{"compound": "Al₄OsRu₅Hf₂", "space_group": "P3̄m1", "system": "(112̄0) facet", "method": "r2SCAN", "E_ad (intact N₂, r2SCAN) [eV]": -1.24}